Formula	Space group	Method	Computed onset above band gap [eV]	Onset of direct absorption at 10 per μm [eV]	Direct absorption at 589 nm [per μm]	Efficiency of an ideal solar cell 0.5 μm thick by direct absorption [%]
NpIBr3	Pmma, orthorhombic	r2SCAN+rVV10 shifted to the HSE06 gap	0.44	2.75	0.69	16.5
Cu10ZnFe4Sn5S20	I-42m	r2SCAN shifted to the HSE06 gap	0.05	1.92	16	30.8
BaNiIO6	P312	r2SCAN shifted to the HSE06 gap	0.14	2.37	0.00	10.9
Li2Sc2HfS6	C2/m	r2SCAN shifted to the HSE06 gap	0.96	3.41	0.00	1.7
BaAg(SeO3)2	C2/c, monoclinic	r2SCAN shifted to the HSE06 gap	0.06	1.61	6.5	30.4
La3Re2O9	P-1, triclinic	r2SCAN shifted to the HSE06 gap	0.10	1.65	2.5	27.4
BiSb3Te6	R3m	r2SCAN+rVV10 shifted to the HSE06 gap	0.18	1.02	120	15.0
K3O(NO2)	I4cm, tetragonal	r2SCAN shifted to the HSE06 gap	0.08	1.49	21	22.7